Crystal, Space group, Method, Quadrupole coupling size (Li) [MHz], Highest NQR line (Li) [MHz], Field gradient Vzz (Se) [×10²¹ V/m²], Field gradient's asymmetry (Se)
NaLiSe, Pnma, r²SCAN, 0.014, 0.007, 1.44, 0.46